Computed values

compound; space group; theory; result
NiRuBe₂; Fm3̄m, no. 225; DFT (r2SCAN); magnetic moment 0.00 μB per atom
MnH₂Cl₆; C2/c, no. 15; r2SCAN+U+rVV10; "quadrupole coupling size (H) 0.152 MHz; highest NQR line (H) 0.115 MHz"